crystal & space group & system & theory & remark & result \\
\hline
AlSb & F$\bar{4}$3m, #216 & O substitutional on Sb (OSb), optimal growth conditions for forming the defect & r2SCAN+rVV10 with HSE06 band edges & further charges may be stable & formation energy in the +1 charge state with the Fermi level at the valence band maximum 2.96 eV; formation energy in the 0 charge state with the Fermi level at the valence band maximum 3.59 eV; formation energy in the -1 charge state with the Fermi level at the valence band maximum 4.22 eV \\
TiSiO$_4$ & P2/c, #13 & - & PBEsol & - & Debye temperature from elastic constants 878.7 K \\